First-principles data

r²SCAN run on Sc2PtSn2 (Immm) finished: unit cell volume (Z = 2) = 218.8 Å³, volume per atom = 21.88 Å³